Computed values

Ge2Sc2Se5 (space group P-3m1, no. 164) / rev-vdW-DF2 / volume of the conventional unit cell (9 atoms): 211.2 Å³ / volume per atom: 23.47 Å³
AgCu2Al3 (space group Fmm2, no. 42) / PBEsol / unit cell volume (24 atoms): 352.1 Å³